When Rb2MoIBr5 (I4mm) is calculated with r2SCAN+U+rVV10, the magnetization M is 0.0 μB/atom.
We ran DFT-PBEsol on Ba2FeLi (R3m) and found that its magnetization M is 0.0 μB/atom.
We ran r2SCANh on InSbTe3 (P21/m) and found that its magnetization M is 0.0 μB/atom.
We ran DFT-HSE06 on MnNi5Ga6 (Immm) (remark: not the ground state) and found that its magnetization M is 0.3 μB/atom.
When Ba3InHf2O9 (P-3m1) is calculated with DFT-r2SCAN, the magnetization M is 0.1 μB/atom.
When MgAs2Cl2 (R-3m) is calculated with HSE06+D3, the magnetization M is 0.0 μB/atom.
We ran DFT-HSE06 on the (11-20) surface of UHg2 (P6/mmm) (10.1 Å film) and found that its magnetization M is 1.1 μB/atom.
We ran r2SCAN+U+rVV10 on Na4CoBr6 (Cc) and found that its magnetization M is 0.0 μB/atom.
We ran r2SCAN+rVV10 on CsEuS2 (P63/mmc) and found that its magnetization M is 1.5 μB/atom.
We ran DFT-r2SCAN on MgNbNi6 (P4/mmm) and found that its magnetization M is 0.1 μB/atom.
We ran SCAN on Ti2Ga (P63/mmc) (remark: in its own antiferromagnetic order) and found that its magnetization M is 0.0 μB/atom.
When NaSbBrF3 (R32) is calculated with DFT-r2SCAN, the magnetization M is 0.0 μB/atom.
When Y8Ti5Tc3O28 (R-3m) is calculated with r2SCAN+U, the magnetization M is 0.0 μB/atom.
We ran DFT-r2SCAN on Cu5AlO4 (R3m) (remark: the magnetic order is undecided) and found that its magnetization M is 0.0 μB/atom.
When Ba3NiZn2 (Cmcm) is calculated with DFT-r2SCAN, the magnetization M is 0.0 μB/atom.
When Li2Hf4V3N9 (C2/m) is calculated with DFT-r2SCAN, the magnetization M is 0.0 μB/atom.
We ran r2SCAN+rVV10 on LiUI4 (C2/m) and found that its magnetization M is 0.0 μB/atom.
We ran OFR2 on CoNi2Ga (P4/mmm) (uniaxial [001] strain of -3%, laterally clamped) and found that its magnetization M is 0.5 μB/atom.
We ran r2SCAN+U on CuRhTeO6 (C2/c) and found that its magnetization M is 0.2 μB/atom.
When LaMgGe (P4/nmm) is calculated with DFT-r2SCAN, the magnetization M is 0.3 μB/atom.
When Na2PbPuTe4 (P2/m) is calculated with r2SCAN+rVV10, the magnetization M is 0.0 μB/atom.
When CuMnFeTe4 (P4122) is calculated with DFT-r2SCAN, the magnetization M is 0.9 μB/atom.
We ran r2SCAN+U on Ni3Mn2NbO8 (C2/m) and found that its magnetization M is 0.5 μB/atom.
We ran r2SCAN+rVV10 on Rb3Ba2UTe6 (C2/m) and found that its magnetization M is 0.0 μB/atom.